Calculated properties

| formula | symmetry | system | method | remark | volume per atom [Å³/atom] |
|---|---|---|---|---|---|
| Na<sub>2</sub>HPS<sub>4</sub> | P1 | - | DFT-PBEsol | - | 22.2 |
| PdPbF<sub>6</sub> | R-3 | -2% isotropic strain within the (0001) plane | HSE12s+SOC | doubtful: it relaxed to a cell whose proportions differ from the given one's by over 8% | 18.6 |
| CaPbCdO<sub>2</sub>Br<sub>2</sub> | Cm | - | DFT-PBEsol | - | 21.5 |
| GaSi<sub>2</sub> | Cmmm | - | DFT-r2SCAN | - | 19.5 |
| Mn<sub>3</sub>Fe<sub>7</sub>Ge<sub>6</sub> | P-62m | - | DFT-r2SCAN | - | 13.3 |
| Cd<sub>2</sub>SnPbPSb<sub>3</sub> | P1 | - | DFT-r2SCAN | - | 33.2 |
| VW<sub>3</sub>CN<sub>3</sub> | P-6m2 | - | SCAN | - | 9.8 |
| LiFe3Ni3P4 | P-6m2 | - | DFT-r2SCAN | - | 11.8 |
| SrCaMgN<sub>6</sub>C<sub>6</sub>O<sub>6</sub> | R3 | - | DFT-HSE06 | - | 10.4 |
| Al<sub>2</sub>V<sub>4</sub>O<sub>9</sub> | P-3c1 | - | DFT-r2SCAN | - | 9.5 |
| Ca4Fe4P4C3N | I4mm | - | DFT-HSE06 | - | 14.6 |
| Cu<sub>2</sub>SnTe<sub>3</sub> | Imm2 | - | SG4 | - | 27.8 |